When ZnTe (F-43m) is measured, the band gap is 2.2 eV (cubic, 298 K). According to G0W0@r2SCAN, ZnTe (F-43m) has a calculated G₀W₀ quasiparticle band gap of 2.56 eV.